Formula	Space group	Case	Functional	Remark	Result	experiment
monoclinic CuNb3O8	C2/c	-	HSE	-	crystallographic density Dx 5.531 g/cm^3; average nearest-neighbour interatomic distance 1.889 Å; length of lattice vector a 9.523 Å; b 11.76 Å; unit cell dimension c 5.041 Å; lattice parameter β (conventional cell) 90.86 °	-
hexagonal Sc2CSb	P63/mmc	-	r²SCAN	-	crystallographic density Dx 5.16 g/cm^3; energy relative to the most stable decomposition products 5 meV per atom; energy of cohesion 5.43 eV per atom; density of states at the Fermi level 0.27 per eV per atom	-
Ba2LaPaO6	Fm-3m	-	r²SCAN	-	crystallographic density Dx 6.64 g/cm^3; energy relative to the most stable decomposition products 85 meV per atom; energy of cohesion 6.63 eV per atom	-
rhombohedral Ba5Pb2Te4	R-3m	-	optB86b-vdW	-	crystallographic density Dx 5.89 g/cm^3; energy relative to the most stable decomposition products 36 meV per atom; density of states at the Fermi level 0.04 per eV per atom	-
tetragonal ZnIn2SnAs4	I-42m	-	rev-vdW-DF2	-	crystallographic density Dx 5.41 g/cm^3; energy relative to the most stable decomposition products 6 meV per atom	-
A7 phosphorus	-	-	r2SCAN+D4	-	crystallographic density Dx 3.30 g/cm^3; energy relative to the most stable decomposition products 57 meV per atom; density of states at the Fermi level 0.13 per eV per atom	P (white (cubic), I-43m): density = 1.82 g/cm³
double perovskite Ba2FeMoO6	Fm-3m	-	r²SCAN	-	crystallographic density Dx 6.61 g/cm^3; energy relative to the most stable decomposition products -14 meV per atom; energy of cohesion 5.72 eV per atom; density of states at the Fermi level 0.18 per eV per atom	-
rhombohedral Ti16Ru15Sb	R3m	-	r²SCAN	-	crystallographic density Dx 8.50 g/cm^3; energy relative to the most stable decomposition products 69 meV per atom; energy of cohesion 6.13 eV per atom; density of states at the Fermi level 0.19 per eV per atom	-
cubic RuGe	Pm-3m	-	r²SCAN	-	crystallographic density Dx 10.58 g/cm^3; energy of cohesion 5.29 eV per atom; density of states at the Fermi level 0.182 per eV per atom	-
orthorhombic Na2VO3	Cmc21	-	r2SCAN+U	-	crystallographic density Dx 3.29 g/cm^3; energy relative to the most stable decomposition products 30 meV per atom	-
tetragonal MgNiIn	I4mm	-	r²SCAN	-	crystallographic density Dx 6.590 g/cm^3; average nearest-neighbour interatomic distance 2.694 Å; length of lattice vector a 3.248 Å; unit cell dimension c 9.448 Å; average distance from the Ni site to its 14 nearest neighbors 2.941 Å	-
orthorhombic In4AsSb3	Amm2	-	r²SCAN	-	crystallographic density Dx 5.568 g/cm^3; average nearest-neighbour interatomic distance 2.748 Å	-
triclinic C42F28	P-1	-	HSE06+D3	-	crystallographic density Dx 1.981 g/cm^3; average nearest-neighbour interatomic distance 1.345 Å; length of lattice vector a 7.512 Å; b 9.161 Å; unit cell dimension c 13.00 Å; F-site bond distance averaged over the first neighbor shell 1.332 Å	-
a-Si0.48Y0.41La0.11O1.331N0.273	-	-	a learned potential	-	dens. 4.238 g/cm^3; atomic number density ρ0 73.588 atoms/nm³; average cation coordination number 5.427	-
monoclinic Ni3Ag2In	C2	-	GGA-PBEsol	-	crystallographic density Dx 10.06 g/cm^3; average nearest-neighbour interatomic distance 2.604 Å; length of lattice vector a 8.236 Å; b 4.568 Å; unit cell dimension c 5.188 Å; lattice parameter β (conventional cell) 121.0 °	-
monoclinic magnesium selenate	P2/c	treated as non-magnetic	r2SCAN+rVV10	-	crystallographic density Dx 4.73 g/cm^3; energy of cohesion 4.10 eV per atom	-
amorphous Ge19Se47S22Te12	-	-	r2SCAN+rVV10	a learned potential made the glass	dens. 3.986 g/cm^3; modulus of elasticity in tension 13.409 GPa; mean coordination number ⟨r⟩ 2.387; average bond length 2.363 Å; formation energy per atom -0.100 eV per atom	-
a-Ge38As31Te31	-	-	r2SCAN+rVV10	a learned potential made the glass	mass density ρm 5.26 g/cm^3	-
amorphous 68.6SiO2·14.2Al2O3·13SrO·4.1B2O3	-	-	r2SCAN+rVV10	a learned potential made the glass	mass density ρm 2.61 g/cm^3	-
a-Si0.67Y0.33O1.138N0.465	-	-	a learned potential	-	dens. 3.556 g/cm^3; atomic number density ρ0 76.468 atoms/nm³; average cation coordination number 4.838	-
monoclinic BaSrZrTi2O8	C2	-	r²SCAN	-	crystallographic density Dx 5.32 g/cm^3; energy of cohesion 6.64 eV per atom	-
TiVAs2	P-3m1	-	r²SCAN	-	crystallographic density Dx 5.98 g/cm^3; energy relative to the most stable decomposition products 6 meV per atom; energy of cohesion 4.63 eV per atom; density of states at the Fermi level 0.53 per eV per atom	-
orthorhombic La2YIrO7	Ama2	-	r²SCAN	-	crystallographic density Dx 7.272 g/cm^3; average nearest-neighbour interatomic distance 2.107 Å; length of lattice vector a 7.582 Å; b 7.456 Å; unit cell dimension c 10.84 Å; mean separation ⟨d⟩ between lanthanum and its 4 closest neighbors 2.406 Å	-
rhombohedral Cd2Sb2Se3S2	R3m	-	r2SCAN+rVV10	-	crystallographic density Dx 5.43 g/cm^3; energy of cohesion 2.88 eV per atom	-
trigonal Cs8Rb9O4	P-3	-	r2SCAN+rVV10	-	crystallographic density Dx 2.55 g/cm^3; energy relative to the most stable decomposition products 47 meV per atom; energy of cohesion 1.83 eV per atom; density of states at the Fermi level 0.42 per eV per atom	-
wurtzite-derived Mg2PN3	-	-	r2SCAN+rVV10	-	crystallographic density Dx 3.14 g/cm^3; energy relative to the most stable decomposition products -247 meV per atom; energy of cohesion 4.77 eV per atom	-
monoclinic NaCuAl2Te4	Pc	-	r2SCAN+rVV10	-	crystallographic density Dx 4.46 g/cm^3; energy relative to the most stable decomposition products 51 meV per atom; energy of cohesion 3.40 eV per atom	-
tetragonal La2AgAl4Si3	P-4m2	-	r²SCAN	-	crystallographic density Dx 4.83 g/cm^3	-
rhombohedral Cu4Zn3Ga	R-3m	-	r²SCAN	-	crystallographic density Dx 8.58 g/cm^3; energy relative to the most stable decomposition products 20 meV per atom; energy of cohesion 2.95 eV per atom; density of states at the Fermi level 0.21 per eV per atom	-
hexagonal vanadium ditelluride	P-6m2	-	r2SCAN+rVV10	-	crystallographic density Dx 6.52 g/cm^3	-
tetragonal Ag2CuSbSe4	I-42m	-	r2SCAN+rVV10	-	crystallographic density Dx 5.88 g/cm^3; energy relative to the most stable decomposition products 58 meV per atom; energy of cohesion 3.14 eV per atom; density of states at the Fermi level 0.12 per eV per atom	-
amorphous 81.8SnO2·10.5In2O3·7.7SiO2	-	-	r2SCAN+rVV10	a learned potential made the glass	dens. 6.320 g/cm^3; modulus of elasticity in tension 117.596 GPa; average cation coordination number 5.678; average bond length 2.056 Å; formation energy per atom -1.827 eV per atom	-